According to DFT-HSE06, Li5Mn3Cr2O10 [P-1] has a theoretical min. direct gap of 2.86 eV. At the DFT-PBEsol level, ScRhPtSn [I-4m2] shows an E_f of -0.9 eV per atom. At the DFT-r2SCAN level, the (Hf_{Si}–F_{O}) defect complex in quartz (SiO2) [P3221] shows a metastable (0/+) charge transition level above the VBM of 4.88 eV and a metastable (−/0) charge transition level above the VBM of 3.72 eV. According to DFT-r2SCAN, NiSi2 [Cmce] has an ω_max of 416 cm^-1, a first moment of the normalized phonon density of states of 268 cm^-1, a Debye temp. (from avg. phonon frequency) of 514 K, a max. phononic bandgap width of 0 cm^-1, a vibrational energy at 0 K of 49.8 meV atom⁻¹ and a constant-volume specific heat (Cv, 298 K) of 0.562 kJ/(kg K). According to r²SCAN+rVV10 with HSE06 band edges, Se on Br's site in PrOBr [P4/nmm] has a zero-phonon line for electron capture in charge state 0 of 3.68 eV, a structural relaxation energy after a defect of charge 0 captures an electron of 0.74 eV, a mean phonon energy ħω for electron capture at q = 0 of 34 meV, a lower-bound Huang-Rhys factor for capture of an electron by the defect with charge 0 of 21.9, a classical energy barrier to non-radiative electron capture by the defect in charge state 0 of 2.89 eV and a luminescence band maximum for radiative capture of an electron by the defect with charge 0 of 2.94 eV. According to DFT-r2SCAN, Cd4PtO6 [R-3c] has a total magnetic moment per atom of 0.0 Bohr magnetons per atom. At the r²SCAN+rVV10 level, Ca2SnP [Cmcm] shows a mean atoms-in-molecules (AIM) charge on Ca of 1.40 e, a mean atoms-in-molecules (AIM) charge on Sn of -0.84 e and a mean atoms-in-molecules (AIM) charge on P of -1.97 e. According to DFT-r2SCAN, SrPd4CuSn2 [R-3m] has a width of the hyperbolic region of 0.00 eV and a mean ε2 over 800–2500 nm (interband only, no Drude term) of 21. At the DFT-r2SCAN level, Sc4Ir7Ga6 [Im-3m] shows an absorption cross section per unit volume of a small sphere in water from 400 to 700 nm of 9.5 μm²/μm³ and an absorption cross section per unit volume of a small sphere in water from 700 to 1350 nm of 7.0 μm²/μm³. According to r²SCAN+U+rVV10, Co(BF4)2 [C2/c] has a magnitude of CQ(B) of 0.816 MHz and a highest NQR transition frequency for B of 0.408 MHz. At the DFT-r2SCAN level, Mg2Ag3Zn4 [C2/m] shows a 11 component of the elastic stiffness tensor in Voigt notation of 148 GPa, a 12 component of the elastic stiffness tensor in Voigt notation of 57.3 GPa, a 13 component of the elastic stiffness tensor in Voigt notation of 46.1 GPa, a 22 component of the elastic stiffness tensor in Voigt notation of 105 GPa, a 23 component of the elastic stiffness tensor in Voigt notation of 78.5 GPa and a 33 component of the elastic stiffness tensor in Voigt notation of 123 GPa. According to DFT-r2SCAN, Y3Au4Sn4 [Immm] has a theoretical SOC-corrected band gap of 0.00 eV.